Simulation summary

[r2SCAN + spin-orbit coupling] monoclinic BaSr₅O₆ (C2/m), holes: Seebeck coefficient at 600 K (doping 1e+18 per cm³) = 785 μV/K, Seebeck coefficient at 600 K (doping 1e+19 per cm³) = 587 μV/K, Seebeck coefficient at 600 K (doping 1e+20 per cm³) = 389 μV/K, Seebeck coefficient at 600 K (doping 1e+21 per cm³) = 195 μV/K
[HSE06 + spin-orbit coupling] Mg2AuGaSe4 (I-42m), electrons: Seebeck coefficient at 300 K (doping 1e+18 per cm³) = -257 μV/K, Seebeck coefficient at 300 K (doping 1e+19 per cm³) = -96 μV/K, Seebeck coefficient at 300 K (doping 1e+20 per cm³) = -25 μV/K
[PBEsol] cubic perovskite AgNiF₃: electron effective mass = 0.44 electron masses
[r2SCAN + spin-orbit coupling] trigonal SrAl₂Ge₂ (P3̄m1), holes (remark: The undoped crystal's own electrons and holes change the coefficient by 10 μV/K or more up to 10²⁰ per cm³ at 300 K, up to 10²⁰ at 600 K and up to 10²⁰ at 900 K, and the second set's often at heavier doping and lower temperature too. Those values, of which some even have their sign reversed, hang on the overlap, and on giving electrons and holes the same relaxation time. r2SCAN can close a real gap. HSE06 gives these bands no gap): highest power factor over relaxation time (300 K) = 4.2 ×10¹⁰ W/(m K² s), highest power factor over relaxation time (600 K) = 15 ×10¹⁰ W/(m K² s), highest power factor over relaxation time (900 K) = 28 ×10¹⁰ W/(m K² s)